{"formula": "CrTe4Ti", "sg": "C2/m, no. 12", "case": "(1 0 0) surface", "xc": "r2SCAN", "surface formation energy [J/m²]": 0.1}
{"formula": "F2Mo3O6", "sg": "P2/m, no. 10", "case": "(1 0 0) surface", "xc": "r2SCAN", "remark": "perhaps lowered by a distortion", "surface formation energy [J/m²]": 0.6}